Calculated properties

* ZrTiCr$_2$As$_2$ [Pmc2$_1$, No. 26], double counting: fixed, bands: pbesol, kelvin: 600: PBEsol+DMFT at 600 K with a fixed double counting magnetic-ion character at the poorer band edge in DMFT, set to 0 if gapless or if a wide band determines the gap 0.00 %
* Ti4FeC5 [I4/m], double counting: fixed, bands: r2scan, kelvin: 600: r2SCAN+DMFT at 600 K with a fixed double counting magnetic-ion character at the poorer band edge in DMFT, set to 0 if gapless or if a wide band determines the gap 0.00 %
* Nb$_3$Fe$_{20}$B$_6$ [Fm$\bar{3}$m, No. 225]: r2SCAN+DMFT at 600 K with a fixed double counting magnetic-ion character at the poorer band edge in DMFT, set to 0 if gapless or if a wide band determines the gap 0.00 %, mean persistent Fe moment (DMFT) 0.72 Bohr magnetons
* Sc3ZrCo3Pd4Sn4 [R3m], double counting: fixed, bands: r2scan, kelvin: 600: r2SCAN+DMFT at 600 K with a fixed double counting magnetic-ion character at the poorer band edge in DMFT, set to 0 if gapless or if a wide band determines the gap 0.00 %
* NbMn [Pm$\bar{3}$m, No. 221], double counting: fixed, bands: r2scan, kelvin: 600: r2SCAN+DMFT at 600 K with a fixed double counting magnetic-ion character at the poorer band edge in DMFT, set to 0 if gapless or if a wide band determines the gap 0.00 %
* HfW$_3$N$_4$ [Pm$\bar{3}$m, No. 221]: PBEsol+DMFT at 600 K magnetic-ion character at the poorer band edge in DMFT, set to 0 if gapless or if a wide band determines the gap 0.00 %
* L21 Co$_2$ZrAl: r2SCAN+DMFT at 600 K with a fixed double counting magnetic-ion character at the poorer band edge in DMFT, set to 0 if gapless or if a wide band determines the gap 0.00 %
* Cu$_3$InO$_6$ [Cmmm, No. 65]: r2SCAN+DMFT at 600 K magnetic-ion character at the poorer band edge in DMFT, set to 0 if gapless or if a wide band determines the gap 0.00 %
* MoMn [Cmme], double counting: fixed, bands: r2scan, kelvin: 600: r2SCAN+DMFT at 600 K with a fixed double counting magnetic-ion character at the poorer band edge in DMFT, set to 0 if gapless or if a wide band determines the gap 0.00 %
* TiMnSi [P$\bar{6}$2m, No. 189], double counting: fixed, bands: r2scan, kelvin: 600: r2SCAN+DMFT at 600 K with a fixed double counting magnetic-ion character at the poorer band edge in DMFT, set to 0 if gapless or if a wide band determines the gap 0.00 %
* Mo$_3$Mn$_3$B$_4$ [Amm2, No. 38]: r2SCAN+DMFT at 600 K with a fixed double counting magnetic-ion character at the poorer band edge in DMFT, set to 0 if gapless or if a wide band determines the gap 0.00 %, mean persistent Mn moment (DMFT) 1.41 Bohr magnetons
* Sr$_2$Fe$_3$RuSi$_4$ [P4/nmm, No. 129], double counting: fixed, bands: r2scan, kelvin: 600: r2SCAN+DMFT at 600 K with a fixed double counting magnetic-ion character at the poorer band edge in DMFT, set to 0 if gapless or if a wide band determines the gap 0.00 %
* CoNi$_6$Ga [R$\bar{3}$m, No. 166], double counting: fixed, bands: pbesol, kelvin: 600: PBEsol+DMFT at 600 K with a fixed double counting magnetic-ion character at the poorer band edge in DMFT, set to 0 if gapless or if a wide band determines the gap 0.00 %
* Cu$_2$FeAlTe$_4$ [P$\bar{4}$m2, No. 115], double counting: fixed, kelvin: 600: r2SCAN+DMFT at 600 K with a fixed double counting magnetic-ion character at the poorer band edge in DMFT, set to 0 if gapless or if a wide band determines the gap 0.00 %
* BaRu$_6$O$_{12}$ [I4/m, No. 87], double counting: following, bands: r2scan, kelvin: 600: r2SCAN+DMFT at 600 K magnetic-ion character at the poorer band edge in DMFT, set to 0 if gapless or if a wide band determines the gap 0.00 %
* MnRu$_3$ [P6$_3$/mmc, No. 194], double counting: fixed, bands: r2scan, kelvin: 600: r2SCAN+DMFT at 600 K with a fixed double counting magnetic-ion character at the poorer band edge in DMFT, set to 0 if gapless or if a wide band determines the gap 0.00 %